At the an optimally tuned hybrid (PBE-based, with a spin-orbit correction) level, CsNaTe (space group P4/nmm) shows a computed excess of the least direct gap over the band gap, by the optimally tuned hybrid of 0.10 eV.